DFT results

formula  space group  method  conventional cell volume [Å³]  number of atoms in the cell  volume per atom [Å³]
Cs4BaSr3Bi4  #121  r2SCAN  1246  24  51.92